First-principles data

We ran r²SCAN+D3(BJ)-ATM on CaLa2InO in P4/mmm and found that its cell volume V (5 atoms) is 125.2 Å³.
We ran PET-OMAD-S (machine-learned potential) on monoclinic BaGa2As2 in P21/c, #14 and found that its cell volume V is 503.0 Å³ and its number of formula units Z is 4.